Calculated properties

compound & symmetry & theory & result \\
\hline
Ta$_{3}$SiN$_{2}$ & P6$_{3}$/mmc & r²SCAN & volume of the unit cell 148.3 Å³; number of formula units Z 2 \\
PbSnSeTe & C2/m & HSE06 & conventional cell volume 491.3 Å³; number of atoms in the cell 16 \\
BiSbS & C2/m & r²SCAN & volume of the unit cell 3162 Å³; number of formula units Z 36 \\
SbO$_{2}$F & Cc & rVV10 & volume of the unit cell (Z = 4) 207.0 Å³ \\
SrCu$_{2}$CdSb$_{2}$ & P$\bar{3}$m1 & HSE06 & unit cell volume 138.2 Å³; number of atoms in the cell 6; volume per atom 23.03 Å³ \\
SmPd2Ge & Pnma, no. 62 & r²SCAN & cell volume 299.8 Å³; number of formula units Z 4; volume per atom 18.74 Å³ \\
FeCr4VS8 & P2/m & HSE06 & cell volume V (Z = 1) 240.1 Å³ \\
Ta$_{5}$VRh$_{2}$ & P$\bar{4}$m2 & r²SCAN & cell volume 131.3 Å³; number of atoms in the cell 8; volume per atom 16.41 Å³ \\
LiSnH & P2$_{1}$/m & r²SCAN & unit-cell volume (Z = 2) 103.9 Å³; volume per atom 17.31 Å³ \\
rubidium selenide & Pnma & r²SCAN & conventional cell volume 468.2 Å³; number of atoms in the cell 12 \\
TaVN$_{2}$ & P321 & PET-OMAD-S (machine-learned potential) & cell volume 123.3 Å³; number of formula units Z 3 \\
BaLa7Zr6N14 & R-3 & r²SCAN & cell volume (hexagonal axes, 84 atoms) 1289 Å³ \\
Cu$_{2}$MgSiO$_{4}$ & Pmn2$_{1}$ & r²SCAN & volume of the unit cell 178.9 Å³; number of atoms in the cell 16 \\
CuAgAl2S4 & I-4 & PET-OMAD-S (machine-learned potential) & unit cell volume (16 atoms) 309.0 Å³ \\
magnesium metagermanate & R32 & r²SCAN & cell volume (hexagonal axes, 30 atoms) 287.9 Å³ \\
Pb$_{2}$STe & Cm & r²SCAN & unit cell volume (24 atoms) 739.4 Å³ \\